Calculated properties

compound; space group; system; theory; work function Φ [eV]
Sr2Cu6P5; I4/mmm; (116) surface; r2SCAN; 3.78
PtGe2; Pnnm; (110) surface, 16.9 Å film; HSEsol; 4.48
UCoP2(100) surface; P4/nmm; 5.5 Å slab; PBEsol; 3.75
Ti2TaZn6(10-10) surface; P6/mmm; 6.3 Å slab; r2SCAN+SOC; 4.81
Zr2NiAl3(01-12) surface; R-3m; top layer half a plane of Zr, then NiAl; r2SCAN; 3.68
ScPtAgZn; -; (110)-oriented film, thickness ≈ 9 Å, Cd substituted for the outermost Ag; PBEsol; 3.99
Hf4Se(100) surface; I-42d; -; r2SCAN; 3.21
La6Ni6P17(211) surface; I-43m; top layer 2 P, then La; r2SCAN; 3.71